Simulation summary

DFT-r2SCAN run on Zr-Fe-Co compound ZrFe4Co (R3m) finished: unit-cell volume (hexagonal axes) = 241.5 Å³, number of atoms in the cell = 18, volume per atom = 13.42 Å³
r²SCAN+U run on Rb2CuCl4·2H2O (P42/mnm) finished: unit-cell volume = 465.1 Å³, number of formula units Z = 2, volume per atom = 17.89 Å³
DFT-PBEsol run on lead tin titanium oxide Pb2SnTiO6 (P4/mmm) finished: unit-cell volume = 127.4 Å³, number of formula units Z = 1, volume per atom = 12.74 Å³
DFT-r2SCAN run on Tb2MgPd (P4/mmm) finished: unit-cell volume (4 atoms) = 97.68 Å³
PET-MAD (a learned potential that was trained on r²SCAN), at its own relaxed structure and not DFT's run on tantalum chloride TaCl5 (C2/m) finished: unit-cell volume (Z = 12) = 2038 Å³, volume per atom = 28.31 Å³
rSCAN run on SrPdBi2O6 (R3) finished: unit-cell volume (hexagonal axes) = 448.4 Å³, number of formula units Z = 3
DFT-PBEsol run on Rh-Ni-Cu compound Rh3NiCu2 (P4mm) finished: unit-cell volume (Z = 1) = 74.20 Å³
DFT-PBE run on Co-Pt compound Co4Pt (Pnma) finished: unit-cell volume = 240.0 Å³, number of atoms in the cell = 20, volume per atom = 12.00 Å³